First-principles data

Within DFT (r2SCAN), CuAgZn (space group C2/m) is found to have a mean Bader basin volume (Cu) of 12.9 Å³, a mean Bader basin volume (Ag) of 16.8 Å³ and a mean Bader basin volume (Zn) of 12.8 Å³. YMgPd4Ga2 (space group P4/mmm) was studied in DFT (r2SCAN), where its mean Bader basin volume (Y) equals 13.3 Å³, its mean Bader basin volume (Mg) equals 5.3 Å³, its mean Bader basin volume (Pd) equals 20.5 Å³ and its mean Bader basin volume (Ga) equals 15.2 Å³. Mg(SCN)2·4H2O (space group P21/c) was studied in r2SCAN+rVV10, where its mean Bader basin volume (N) equals 20.3 Å³, its mean Bader basin volume (H) equals 2.2 Å³, its mean Bader basin volume (Mg) equals 4.6 Å³, its mean Bader basin volume (C) equals 11.7 Å³, its mean Bader basin volume (O) equals 18.6 Å³ and its mean Bader basin volume (S) equals 31.0 Å³. F11 Sr1 Te2 (space group Ibam) was studied in DFT (r2SCAN), where its mean Bader basin volume (Sr) equals 16.8 Å³, its mean Bader basin volume (Te) equals 12.4 Å³ and its mean Bader basin volume (F) equals 16.0 Å³. K6IBr3Cl2 (space group C2/m) was studied in r2SCAN+rVV10, where its mean Bader basin volume (K) equals 22.0 Å³, its mean Bader basin volume (I) equals 57.6 Å³, its mean Bader basin volume (Br) equals 47.8 Å³ and its mean Bader basin volume (Cl) equals 41.6 Å³. C9H14N3O10S3Tb (space group P-1) was studied in r2SCAN+rVV10, where its mean Bader basin volume (N) equals 14.9 Å³, its mean Bader basin volume (H) equals 3.4 Å³, its mean Bader basin volume (Tb) equals 13.1 Å³, its mean Bader basin volume (C) equals 6.6 Å³, its mean Bader basin volume (O) equals 16.0 Å³ and its mean Bader basin volume (S) equals 25.1 Å³. Within DFT (r2SCAN), La2 N2 Te2 Zr1 (space group I4/mmm) is found to have a mean Bader basin volume (La) of 20.8 Å³, a mean Bader basin volume (Zr) of 11.6 Å³, a mean Bader basin volume (N) of 14.7 Å³ and a mean Bader basin volume (Te) of 39.1 Å³. Within DFT (r2SCAN), C2 Ge2 Ta1 Ti3 (space group P3m1) is found to have a mean Bader basin volume (Ti) of 9.3 Å³, a mean Bader basin volume (Ta) of 13.1 Å³, a mean Bader basin volume (Ge) of 20.8 Å³ and a mean Bader basin volume (C) of 12.6 Å³. C8H7NO3S (space group P2_1/m) was studied in r2SCAN+rVV10, where its mean Bader basin volume (C) equals 9.9 Å³, its mean Bader basin volume (H) equals 6.3 Å³, its mean Bader basin volume (O) equals 18.9 Å³, its mean Bader basin volume (N) equals 10.9 Å³ and its mean Bader basin volume (S) equals 5.9 Å³. Ba2 Bi1 Mg1 O6 (space group Fm-3m) was studied in DFT (r2SCAN), where its mean Bader basin volume (Ba) equals 22.4 Å³, its mean Bader basin volume (Bi) equals 11.8 Å³, its mean Bader basin volume (Mg) equals 4.6 Å³ and its mean Bader basin volume (O) equals 14.0 Å³. Within DFT (r2SCAN), As1 Nb1 O1 Y1 (space group P4/nmm) is found to have a mean Bader basin volume (Y) of 13.6 Å³, a mean Bader basin volume (Nb) of 17.1 Å³, a mean Bader basin volume (As) of 27.1 Å³ and a mean Bader basin volume (O) of 12.9 Å³. Within DFT (r2SCAN), Bi1 C2 Sb1 Sc4 (space group P-6m2) is found to have a mean Bader basin volume (Sc) of 10.9 Å³, a mean Bader basin volume (C) of 18.8 Å³, a mean Bader basin volume (Bi) of 33.9 Å³ and a mean Bader basin volume (Sb) of 32.2 Å³.